First-principles data

Crystal, Space group, Method, Free-carrier plasma energy without interband screening [eV], Lowest of the three principal unscreened plasma energies [eV], Lowest plasmon energy ħω_pl [eV], Total solar absorptance of an opaque surface [%], T_vis of a 10 nm film [%], Spectral extent of optical hyperbolicity [eV]
SnPt4La2Sb3, "P-4m2, tetragonal", DFT (r2SCAN), 4.05, 3.05, 13.45, 47, 27, 0.00